Calculated properties

According to r2SCAN+U, Fr2MnV2O6Br2 [No. 35] has a total magnetic moment of 0.00 μB/formula unit.
According to DFT (PBE), nickel monohydride (NiH) [No. 221] has a magnetic moment of 0.2 μB per formula unit.
According to rMGGAC, RbMgCrF6 [No. 149] (remark: another spin order may be lower) has a total magnetic moment of 3.00 μB per formula unit.
According to DFT (r2SCAN), olivine-type Mg2SiS4 [No. 62] has a total magnetic moment of 0.00 μB per formula unit.